1. U2SbTe [#166]: r²SCAN+rVV10 B0 56 GPa
2. ordered Hf0.5Zr0.5N [#141]: r²SCAN shear modulus μ 164 GPa, Young's modulus 411 GPa
3. C4H12AlLi [#14]: r²SCAN+rVV10 in-plane me* 0.58 m₀, electron density-of-states effective mass 0.56 m₀, conduction-band effective DOS at 300 K 1.1e+19 cm⁻³, energy of the next conduction band above the lowest one 0.90 eV, effective mass of holes 22 m₀, in-plane hole mass 21 m₀
4. CdGeN2 [#122], CB electrons: r²SCAN+SOC Seebeck coefficient S at T = 600 K and doping concentration 1e+18 cm⁻³ -340 μV K⁻¹, Seebeck coefficient S at T = 600 K and doping concentration 1e+19 cm⁻³ -160 μV K⁻¹, Seebeck coefficient S at T = 600 K and doping concentration 1e+20 cm⁻³ -51 μV K⁻¹